Simulation summary

According to Boltzmann equation in r2SCAN, double perovskite Sr2LaBiO6 has a share of the lattice thermal conductivity that is tunnelling between modes at 300 K by the Boltzmann equation in r2SCAN of 22.20 %, a ratio of the best direction's lattice thermal conductivity to the worst's at 300 K by the Boltzmann equation in r2SCAN of 1.17, a lattice thermal conductivity in r2SCAN at 300 K in the worst direction of 1.83 W/(m K), a mean width of the phonons, as a share of their frequency, at 300 K by the Boltzmann equation in r2SCAN of 4.24 % and a mean lattice thermal conductivity at 300 K by the Boltzmann equation in r2SCAN of 1.97 W/(m K).
At the r2SCAN level, a monoclinic praseodymium aluminum borate(1 1 -1) slab (top layer 2 O, then O, Al, O and B3O2, from the bulk band edges) (remark: 4f levels left out) shows a surface electron affinity of 1.85 eV.